Computed values

crystal	space group	system	method	remark	result
Ru4CoIr7	C2	-2.4% axial strain in the [010] direction	HSE06	-	density of states within about 0.4 eV of the Fermi energy 0.684 states/eV per atom; elastic strain energy 17.12 meV/atom; uniaxial tensile stress (negative in compression) -17.57 GPa
La2CdO2	Fmmm	-	PBEsol	-	mean atomic volume 22.2 Å^3/atom
TiCuAu2	Pmmn	-	r2SCAN	-	ρ × λ (worst axis) 18.1 ×10⁻¹⁶ Ω m²
Pd5Cu2Te	I4/mmm	-	r2SCAN	-	elastic constant C11 211 GPa; elastic constant C12 115 GPa; elastic constant C13 145 GPa; elastic constant C33 199 GPa; elastic constant C44 67.9 GPa; elastic constant C66 38.0 GPa
CdHgZn2Se4	P1	neutral Se vacancy defect (next to 1 Hg and 3 Zn), 32-atom simulation cell, with respect to the elemental phases	MACE-MPA-0+D3(BJ) (machine-learned potential)	-	energy of formation 2.11 eV
LaMgGa6	Pmm2	-	r2SCAN	-	real dielectric function ε1(633 nm) -18; imaginary permittivity ε″ at 633 nm 29
Sm2US5	Pnma	-	r2SCAN	-	rms displacement of Sm along the a axis at 298 K 0.085 Å; root mean square displacement (RMSD) of Sm along the crystallographic b axis at 298 K 0.083 Å; rms thermal displacement of Sm atoms parallel to c at 298 K 0.084 Å; rms displacement of U along the a axis at 298 K 0.084 Å; root mean square displacement (RMSD) of U along the crystallographic b axis at 298 K 0.069 Å; rms thermal displacement of U atoms parallel to c at 298 K 0.077 Å
Sc2IrCo	Fm-3m	-	LAK	-	density of states within about 0.2 eV of the Fermi energy 0.290 states/eV per atom; ⟨vF⟩ 4.314 10⁵ m/s; degree of spin polarisation around EF -3.76 %; highest spin moment of any atom 1.534 Bohr magnetons
CuGaSi2O6	R3	at 20 gigapascals	HSE06	-	mean atomic volume 8.2 Å^3/atom
Rb2NaHoF6	I4/m	Na on the Rb site	r2SCAN with HSE06 band edges	-	zero-phonon line for electron capture in charge state +1 6.77 eV; Franck-Condon shift dFC for capture of an electron by a center of charge +1 3.14 eV; peak emission energy Eem for electron capture at charge +1 (if radiative) 3.63 eV; PL band width W(300 K) for electron capture by the +1 state 1.06 eV
Y4Pd3Al	Pmm2	-	r2SCAN	-	mass density 6.31 g/cc; energy above the convex hull of competing phases 22 meV/atom; N(EF) 0.64 per eV per atom
V2Se	P4/nmm	-	r2SCAN+rVV10	-	dNN(V–Se) 2.51 Å; first-neighbor distance r(V–V) 2.62 Å
Sr2ZnGa3	Cm	-	r2SCAN	-	average interband ε₂ between 800 and 2500 nm 20
NaSr3NbO6	R-3c	(11-20)-oriented surface, terminated by 2 Sr, with 2 O beneath	r2SCAN	-	directionally averaged tensile surface stress 0.5 N/m
ZrSnTe	P4/nmm	isolated Cr impurity	r2SCAN	it replaces Zr; with a chemical potential of -1.49 eV for the replaced atom	ΔH_sol (elemental solute reference) 0.90 eV
TlCuHfS3	Cmcm	-	r2SCAN	-	Tl-site Vzz -5.36 ×10²¹ V/m²; EFG asymmetry parameter η at the Tl site 0.42; Cu-site Vzz 0.30 ×10²¹ V/m²; EFG asymmetry parameter η at the Cu site 0.90; absolute value of the nuclear quadrupole coupling constant of copper 1.62 MHz; frequency of the uppermost Cu NQR line 0.911 MHz
La4Rh3	I-43d	isolated Mn impurity	r2SCAN	it replaces La; with a chemical potential of -0.28 eV for the replaced atom	ΔH_sol (elemental solute reference) 0.96 eV
Hf2NiAsP	P6_3/mmc	-	r2SCAN	-	bulk modulus B 167 GPa
HfZn	P4/mmm	-	optB88-vdW	-	calculated band-gap energy 0.00 eV
TaNbWSi6	Fmm2	-	WC	-	density of states within about 0.2 eV of the Fermi energy 0.264 states/eV per atom
Ca4SbAsBr2	P2/m	-	r2SCAN+rVV10	-	dNN(Ca–As) 2.90 Å; dNN(Ca–Sb) 3.01 Å; dNN(Ca–Br) 3.19 Å
Ag3Ta4S8	P6_3mc	-	r2SCAN	-	mass density 7.55 g/cc; energy above the convex hull of competing phases 27 meV/atom; E_coh per atom 5.22 eV per atom; N(EF) 0.24 per eV per atom
TiVTe4	C2/m	-	r2SCAN+rVV10	-	exfoliation energy 22.0 meV/Å²; exfoliation energy E_exf 89 meV/atom; monolayer density of states at the Fermi level 0.37 per eV per atom; monolayer work function 5.11 eV; net magnetic moment of the monolayer 1.5 μB per formula unit
La3CoC4	C2/m	-	r2SCAN	-	number of 5d electrons per lanthanum atom in filled states 2.0; La 5d-band center vs. EF (occupied states) -2.70 eV; number of 4f electrons per lanthanum atom in filled states 0.2; La 4f-band center vs. EF (occupied states) -2.20 eV; number of 3d electrons per cobalt atom in filled states 7.8; Co 3d-band center vs. EF (occupied states) -2.00 eV
Rb2Zn3Se4	Ibam	-	r2SCAN+rVV10 shifted to the HSE06 gap	-	static refractive index n(0) 2.24; ion-clamped dielectric constant 5.01; refractive index n (λ = 589 nm) 2.35; optical anisotropy Δn in the long-wavelength limit 0.049; birefringence at a wavelength of 589 nm 0.059; Abbe no. 15
Na3Tl3MnCl8	R-3m	-	r2SCAN+U+rVV10	-	magnetization M 0.00 Bohr magnetons per atom
amorphous Y2Zr2O7 deposited on Si3Ge	-	-	dielectric-dependent PBE0	a learned potential made the glass; this method failed its lab check	calculated Eg,ins 5.727 eV
Ba2GeSe4	P2_1/m	-	r2SCAN	-	(∂Eg/∂T)_V at 300 K -0.83 meV/K; fixed-lattice el-ph contribution to ΔEg(ZPR) -150 meV; phonon-induced band gap shift at 300 K (fixed lattice, including zero-point motion) -335 meV
HfNiPdAl	P-3m1	-	r2SCAN	-	formation energy -0.74 eV per atom
Cu3Sb on top of amorphous Al2O3	-	-	r2SCAN with HSE06 band edges	a learned potential made the glass; doubtful	Schottky barrier to the valence band 3.971 eV
LaNiPt3Ga6	P-6m2	-	LDA	-	density of states within about 0.4 eV of the Fermi energy 0.367 states/eV per atom
CaIn2SnO6	R3	-	r2SCAN	-	ion-clamped dielectric constant 4.06; lattice contribution to the static dielectric constant 7.24; RI 2.01; birefringence Δn 0.046; reflectance in the transparent region below the gap 0.113; αel 15.7 Å³ per formula unit